DFT results

- ordered Cd0.5Hg0.5Te in P-4m2, #115: optB88-vdW formation energy referenced to the F-43m phases of CdTe and HgTe 2.790 meV per atom